Calculated properties

## lanthanum magnesium rhodium antimonide (La2MgRh3Sb4) (P-4m2)
DFT (r2SCAN) results
distance between the nearest rhodium and antimony atoms: 2.61 angstrom
distance between the nearest magnesium and antimony atoms: 2.77 angstrom
distance between the nearest lanthanum and antimony atoms: 3.46 angstrom

## MoRh5Ga4 intermetallic (P4/mmm)
DFT (r2SCAN) results
real part ε_1 of the complex permittivity for 633 nm light: 2.4
Im(ε) at 633 nm: 22

## strontium zinc sulfide (SrZnS2) (P63mc)
DFT (r2SCAN) results
E_form: -1.5 eV atom⁻¹

## LaIrGa2 intermetallic (P21/m)
DFT (r2SCAN) results
real part ε_1 of the complex permittivity for 633 nm light: 0.46
Im(ε) at 633 nm: 21